{"compound": "LuAu2Zn", "space_group": "R-3m", "method": "r²SCAN", "heat of formation [eV atom⁻¹]": -0.65}